InGaAlSb3 [Imm2], Mg on In's site, in the growth that favours it most; r²SCAN+rVV10 with HSE06 band edges; formation energy in the 0 charge state with the Fermi level at the valence band maximum 0.66 eV; formation energy in the -1 charge state with the Fermi level at the valence band maximum 0.69 eV
MnCo<sub>2</sub>Sn<sub>3</sub> [Cmmm, #65]; r2SCAN meta-GGA; min. optical phonon freq. at Γ (imag. as negative) 90.57 cm^-1